Sn3(PO4)2 (C2/c)
functional: r2SCAN shifted to the HSE06 gap
static index of refraction (electronic only): 1.90
ε_inf: 3.60
refractive index at 589 nm: 1.95
long-wavelength birefringence: 0.039
optical birefringence at 589 nm: 0.050
Abbe number: 24

Cu6Pd2Ni (C2/m)
functional: r²SCAN
shear modulus of elasticity: 58.2 GPa
Young's modulus: 157 GPa
Poisson ratio (ν): 0.35
theoretical density: 9.90 g/cm3
bulk modulus B: 171 GPa
universal anisotropic index: 1.5

Ti3O4F (Cmcm)
functional: PBEsol
formation enthalpy: -2.91 eV atom⁻¹

(100) Sn2TlCsS3 surface (C2)
functional: r2SCAN+rVV10
surface energy γ: 0.27 J m⁻²

LuVO3 (Pnma)
functional: r2SCAN+U
shear modulus of elasticity: 95 GPa
Young's modulus: 248 GPa

TlCdLi2 (F-43m)
functional: PBEsol
lowest optical phonon frequency at Γ (imaginary shown as negative): 109.3 cm⁻¹

FeFrF6 (R-3m), in the FrRuF6 lattice
functional: r²SCAN
net magnetization: 0.38 μB per atom

ordered Cd0.25Hg0.75S0.25Te0.75 (Amm2), biaxial ε_∥ = -0.8%, (001) plane
functional: r²SCAN
longest center-to-vertex distance in the S coordination polyhedron: 2.629 Å
strain perpendicular to the (001) plane: 1.126 %

corundum (Al2O3), C-Si pair (CAl–SiAl)
functional: HSE06
remark: C_Al–Si_Al(-3) has rearranged away from the named sites; the host may rearrange around C_Al–Si_Al(-3); C_Al–Si_Al(-4) can rearrange into a lower defect; C_Al–Si_Al(-4) has rearranged away from the named sites; the host may rearrange around C_Al–Si_Al(-4); C_Al–Si_Al(-4) may not be converged
(-3/-4) level relative to the valence band maximum: 7.06 eV
(-3/-4) level's depth below the conduction band minimum: 1.05 eV

Ti2Y2KO5S2 (P4/mmm)
functional: r²SCAN
hyperbolic spectral bandwidth Δ(ħω): 0.39 eV
mean interband ε″ (800–2500 nm): 1.5

InAgSbSe4 (Imma), at a temperature of 300 K
functional: r2SCAN+rVV10
cubic anharmonicity of the forces at classical thermal amplitudes as a percentage of the harmonic term: 22
% of heat-carrying phonon scattering from 4ph processes: 13
coherences' conductivity κ_C as a percentage of total lattice thermal conductivity: 21

Pt4Cu3Zn (I4/mmm)
functional: r²SCAN
ε_2^inter(0.5 eV): 113
ε_2^inter(0.75 eV): 50
ε_2^inter(1 eV): 30
ε_2^inter(1.25 eV): 26
ε_2^inter(1.5 eV): 22
ε_2^inter(2 eV): 14

SnPt4U (F-43m)
functional: PBEsol
remark: without LO-TO splitting
highest optical phonon frequency at Γ: 251 cm⁻¹

Sr2CuAg2 (C2/m)
functional: r²SCAN
g(E_F): 0.48 per eV per atom

C8H10O8 (P21/c)
functional: r2SCAN+rVV10
m_h* (∥ c): 4.3 m₀

Heusler SnPd2Y
functional: r²SCAN
remark: doubtful: differences from other cells or methods may come from unequal k-meshes, smearings or other settings; without LO-TO splitting
highest optical phonon frequency at Γ: 171 cm⁻¹

GaSb3S3Te3 (Pm), -1% axial strain in the [010] direction
functional: PET-OMat-S+D3(BJ) (machine-learned potential)
average volume per atom: 26.4 A^3/atom

ordered Cd0.2Zn0.8Te0.8S0.2 (Imm2)
functional: r2SCAN+rVV10
electron effective mass along c: 0.13 m₀
electron m* (∥ b): 0.13 m₀
electron effective mass along a: 0.14 m₀

ZnPtRhSr2 (Imm2)
functional: r²SCAN
real relative permittivity (n² − k²) at 633 nm: -0.55
imaginary relative permittivity (2nk) at 633 nm: 12

FeNbO3F (P21/m)
functional: r2SCAN+U
ratio of bulk modulus to shear modulus: 2.55
longitudinal elastic wave velocity (v_l): 6.25 km s⁻¹
shear sound velocity: 3.17 km s⁻¹
Debye sound velocity v_D: 3.55 km s⁻¹
Debye temperature θ_D: 456 K
minimum phonon thermal conductivity: 1.3 W/(m K)

SrRh3 (R-3m)
functional: r²SCAN
remark: metallic, and in good metals electrons carry most of the heat
ratio of bulk modulus to shear modulus: 3.31
longitudinal elastic wave velocity (v_l): 4.46 km s⁻¹
shear sound velocity: 2.07 km s⁻¹
Debye sound velocity v_D: 2.33 km s⁻¹
Debye temperature θ_D: 263 K
minimum phonon thermal conductivity: 0.69 W/(m K)

ThB4O8 (Pnma)
functional: HSE06
average volume per atom: 9.1 A^3/atom

AlNi3Ti2 (Cmmm)
functional: r²SCAN
net magnetization: 0.00 μB per atom

CdCu2SiSeS3 (Cm)
functional: r²SCAN
percent a-axis strain at 1% volumetric strain: 0.28
percent change in lattice parameter b per 1% change in volume: 0.29
percent change in lattice parameter c per 1% change in volume: 0.37